Computed values

formula & space group & case & functional & remark & result \\
\hline
NiPd9Pt2 & P4/mmm & - & r2SCAN meta-GGA & - & bare plasma frequency ωpl 5.69 eV; root-mean-square Fermi velocity 3.75 ×10⁵ m/s; λ × ρ0 7.51 ×10⁻¹⁶ Ω m²; plasma frequency along the direction where it is lowest 5.33 eV; ħω_p (max) 5.87 eV; ρλ along the most favorable axis 7.00 ×10⁻¹⁶ Ω m² \\
AgSn & P63/mmc & - & r2SCAN meta-GGA & - & silver electric field gradient (Vzz) -4.33 ×10²¹ V/m²; η of the EFG at Ag 0.00; tin electric field gradient (Vzz) 4.45 ×10²¹ V/m²; η of the EFG at Sn 0.00 \\
Ag2HgSiO4 & Fmm2 & conduction-band electrons & HSE06 with spin–orbit coupling & - & largest ratio of power factor to scattering time at 300 K 2.6 ×10¹⁰ W/(m K² s); largest ratio of power factor to scattering time at 600 K 7.2 ×10¹⁰ W/(m K² s); largest ratio of power factor to scattering time at 900 K 13 ×10¹⁰ W/(m K² s) \\
non-crystalline Co65B22Zr13 & - & - & r2SCAN meta-GGA & a learned potential made the glass & dens. 7.90 g cm⁻³ \\
AgAlGe2O6 & C2/c & Ag vacancy & DD-RSH-CAM & further charges may be stable & (0/-) CTL above the VBM 1.66 eV; (0/-) CTL below the CBM 3.86 eV \\
Ba2YWO6 & R-3m & - & r2SCAN+U & - & E(VB) − E(VB−1) in the spin channel of the valence-band maximum 2.49 eV \\
KCa2Fe4As4F2 & I4/mmm & - & r2SCAN meta-GGA & - & compression modulus 52 GPa \\
AgSO3F & P21 & interstitial F & r2SCAN with HSE06 band edges & further charges may be stable & (0/-) CTL above the VBM 2.14 eV; (0/-) CTL below the CBM 2.25 eV \\